| Formula | Symmetry | Theory | Result |
|---|---|---|---|
| CsFeSnSe3 | Fmmm | r2SCAN+rVV10 | unit-cell volume 1462 Å³; number of atoms in the cell 48; volume per atom 30.46 Å³ |
| NaGaSi3O8 feldspar | - | r2SCAN | unit-cell volume 336.2 Å³; number of formula units Z 2 |
| ScHfCoZn | P4mm | PBEsol | unit-cell volume (Z = 1) 65.31 Å³ |
| cubic Lu-Mg-Rh compound Lu2MgRh | Fm-3m | r2SCAN+rVV10 | unit-cell volume (Z = 4) 333.0 Å³ |
| hexagonal indium gallium aluminum selenide (In2GaAlSe6) | P-6m2 | LDA | unit-cell volume 237.6 Å³; number of formula units Z 1 |
| tetragonal niobium molybdenum germanide (NbMoGe4) | P4/mmm | PBE | unit-cell volume (Z = 1) 96.96 Å³; volume per atom 16.16 Å³ |
| rhombohedral LuSF | R-3m | PET-OMat-S (machine-learned potential) | unit-cell volume (hexagonal axes) 330.9 Å³; number of formula units Z 6 |
| Al2Ga2SeTe5 | P1 | PET-OMAD-S (machine-learned potential) | unit-cell volume 296.7 Å³; number of formula units Z 1 |